| crystal | space group | system | theory | result |
|---|---|---|---|---|
| AlB2-type yttrium diboride | - | +1% [11-20] uniaxial strain | MACE-MPA-0 (machine-learned potential) | lowest optical phonon at the zone centre (negative if imaginary) 321.8 cm⁻¹ |
| Li2GeN2 | I4/mmm | - | r2SCAN meta-GGA | calculated smallest direct gap 2.587 eV |